r²SCAN+U shifted to the HSE06 gap gives TiTaO4 [Cmm2] a calculated onset above band gap of 0.05 eV, an onset of direct absorption at 10 per μm of 2.03 eV and an efficiency of an ideal solar cell 0.5 μm thick by direct absorption of 26.1 %.
DFT (r2SCAN) gives AuTaF6 [R-3] a distance to the next valence band of 0.00 eV.